Computed values

1. scheelite-type UGeO₄: r²SCAN+U modulus of the U atomic spin moment with SO coupling 1.59 Bohr magnetons